Simulation summary

| crystal | theory | work of separation [J m⁻²] | minimum atom–atom distance between film and substrate [Å] | interface dipole Δ [eV] |
|---|---|---|---|---|
| cubic KCl (100) deposited on cubic SnF₃ (100) | r²SCAN+rVV10 | 0.259 | 2.54 | -1.08 |